First-principles data

Te-I | PET-OMat-S (machine-learned potential) | unit cell volume (3 atoms) 105.5 Å³
Ge2 Mg1 Rh2 Y1 [P3̄m1] | MACE-MPA-0 (machine-learned potential) | unit cell volume (Z = 1) 107.6 Å³
Al1 Bi1 Nb6 [Pm3̄] | PET-OMAD-S (machine-learned potential) | unit cell volume 143.6 Å³ | number of formula units Z 1
TiPt2Cu [Pmmn] | DFT (r2SCAN) | unit cell volume (Z = 2) 114.2 Å³ | volume per atom 14.28 Å³
N-Nb₂O₅ | hybrid DFT (HSE06) | unit cell volume 1567 Å³ | number of atoms in the cell 112
cristobalite-type BPO4 [I-4] | DFT (r2SCAN) | unit cell volume 126.1 Å³ | number of formula units Z 2 | volume per atom 10.51 Å³
Al1 Ga1 N6 Sc4 [C2/m] | PET-OMat-S (machine-learned potential) | unit cell volume (Z = 2) 259.5 Å³ | volume per atom 10.81 Å³
In1 Re1 Ta1 Ti1 [P4/nmm] | DFT (r2SCAN) | unit cell volume (Z = 2) 145.0 Å³
Al3 Cu1 P2 Te2 [P4̄m2] | DFT (PBEsol) | unit cell volume (8 atoms) 187.8 Å³ | volume per atom 23.48 Å³
La2 Lu1 Tl1 [P4/mmm] | DFT (r2SCAN) | unit cell volume 121.9 Å³ | number of atoms in the cell 4
As4 S1 [C2/c] | DFT (r2SCAN) | unit cell volume (20 atoms) 496.4 Å³ | volume per atom 24.82 Å³
Fe1 Ge10 [P3̄m1] | DFT (r2SCAN) | unit cell volume 239.9 Å³ | number of atoms in the cell 11
Nb1 Si8 Ti3 [Pmm2] | DFT (PBEsol) | unit cell volume (12 atoms) 168.9 Å³ | volume per atom 14.08 Å³
Mg2 Se3 Sn1 [Immm] | PBE+D3(BJ) | unit cell volume (12 atoms) 276.0 Å³
TaPt [P4/nmm] | DFT (r2SCAN) | unit cell volume 66.81 Å³ | number of formula units Z 2
Cr1 Si1 Y1 [P4/nmm] | mBEEF (remark: not the ground state; doubtful) | unit cell volume (Z = 2) 107.4 Å³
Cl4 La4 S3 Se1 [Pm] | DFT (r2SCAN) | unit cell volume 292.8 Å³ | number of atoms in the cell 12 | volume per atom 24.40 Å³
Br1 Cs1 I2 Pb1 [Pnma] | r2SCAN+rVV10 | unit cell volume 888.4 Å³ | number of formula units Z 4
Fe2 Pd1 Pt1 [Pmm2] | PET-OMat-S (machine-learned potential) | unit cell volume 166.8 Å³ | number of atoms in the cell 12
Cu3 Ni1 [Pmmm] | PET-MAD-S 1.6 (machine-learned potential) | unit cell volume (4 atoms) 44.56 Å³
C₁₈H₁₀Cl₂O₂Se₂ [P2₁/c] | r2SCAN+D3(BJ) | unit cell volume (68 atoms) 771.5 Å³
CuGaSe2 [Ibam] | rev-vdW-DF2 | unit cell volume 349.3 Å³ | number of atoms in the cell 16
Cl3 Nb1 S1 [P2/c] | r2SCAN+D4 | unit cell volume 497.6 Å³ | number of formula units Z 4
MgZn2Sb2 [P-3m1] | DFT (r2SCAN) | unit cell volume 117.2 Å³ | number of atoms in the cell 5 | volume per atom 23.44 Å³